{"formula": "CuAlSe2", "sg": "P42/m", "xc": "r2SCAN meta-GGA", "volume of the conventional unit cell (Z = 2) [Å³]": 210.6}
{"formula": "GaAlP2", "sg": "Cm", "xc": "DFT (PBEsol)", "volume of the conventional unit cell [Å³]": 486.8, "number of formula units Z": 6, "volume per atom [Å³]": 20.28}
{"formula": "BaNiInO4", "sg": "R-3", "xc": "r²SCAN+U", "volume of the conventional unit cell (hexagonal axes, Z = 18) [Å³]": 1663, "volume per atom [Å³]": 13.20}
{"formula": "Al2MoO5", "sg": "P21/c", "xc": "r2SCAN meta-GGA", "volume of the conventional unit cell [Å³]": 600.3, "number of atoms in the cell": 64, "volume per atom [Å³]": 9.380}
{"formula": "SrGeSe2", "sg": "P21/c", "xc": "r²SCAN+rVV10", "volume of the conventional unit cell (Z = 4) [Å³]": 439.2}
{"formula": "LiHoMgWN4", "sg": "Pc", "xc": "DFT (PBEsol)", "volume of the conventional unit cell (16 atoms) [Å³]": 211.7}
{"formula": "HfMo2Nb2C5", "sg": "Imm2", "xc": "PW91", "volume of the conventional unit cell (Z = 2) [Å³]": 224.3}
{"formula": "AgS", "sg": "F-43m", "xc": "PET-OMat-S (machine-learned potential)", "volume of the conventional unit cell [Å³]": 184.8, "number of formula units Z": 4, "volume per atom [Å³]": 23.10}
{"formula": "LiSrSb", "sg": "Pnma", "xc": "r²SCAN+rVV10", "volume of the conventional unit cell [Å³]": 325.7, "number of formula units Z": 4}
{"formula": "NdNi9In2", "sg": "P4/mbm", "xc": "r2SCAN meta-GGA", "volume of the conventional unit cell (Z = 2) [Å³]": 327.1}
{"formula": "Fe3Pt", "sg": "Fm-3m", "xc": "r2SCAN meta-GGA", "volume of the conventional unit cell [Å³]": 207.8, "number of atoms in the cell": 16}
{"formula": "YMgCu4", "sg": "F-43m", "xc": "r2SCAN meta-GGA", "volume of the conventional unit cell [Å³]": 368.4, "number of atoms in the cell": 24}